Computed values

- InGaSe3 (space group Cmc21), bands: hse06, direction: fastest, kelvin: 300, field: 100, length: 50: ensemble Monte Carlo (on r²SCAN's valleys corrected by HSE06) peak drift velocity v$_p$ of electrons 1.14 10⁷ cm/s, field strength at which the electron drift velocity rises to 90% of its maximum 26 kV/cm, field strength at which the electron drift velocity v$_d$ peaks 37 kV/cm, electron drift velocity reduction from E$_{peak}$ to 2E_peak 25 %, v$_{drift}$ (electrons, F = 100 kV/cm) 0.72 10⁷ cm/s, mean electron energy ⟨E⟩ (F = 100 kV/cm) 0.447 eV